First-principles data

Task: estimate the r²SCAN+D4 result for Lu<sub>4</sub>S<sub>5</sub>O<sub>3</sub> in Cm.
Answer: formation energy from the elements -2.39 eV/atom